DFT results

Ga2S3 in Cm, electrons by HSE06 + SOC => Seebeck coefficient S at T = 900 K and doping concentration 1e+18 cm⁻³ -606 μV K⁻¹, Seebeck coefficient S at T = 900 K and doping concentration 1e+19 cm⁻³ -411 μV K⁻¹, Seebeck coefficient S at T = 900 K and doping concentration 1e+20 cm⁻³ -235 μV K⁻¹, Seebeck coefficient S at T = 900 K and doping concentration 1e+21 cm⁻³ -99 μV K⁻¹
CsCuZrSe3 in Cmcm, holes by r2SCAN + SOC (remark: The undoped crystal's own electrons and holes change the coefficient by 10 μV/K or more up to 10¹⁹ per cm³ at 600 K and up to 10¹⁹ at 900 K, and the second set's often at heavier doping and lower temperature too. Those values hang on the gap, and on giving electrons and holes the same relaxation time. r2SCAN usually makes a gap too narrow. HSE06 gives these bands a gap of 0.95 eV) => Seebeck coefficient S at T = 900 K and doping concentration 1e+19 cm⁻³ 157 μV K⁻¹, Seebeck coefficient S at T = 900 K and doping concentration 1e+20 cm⁻³ 199 μV K⁻¹, Seebeck coefficient S at T = 900 K and doping concentration 1e+21 cm⁻³ 63 μV K⁻¹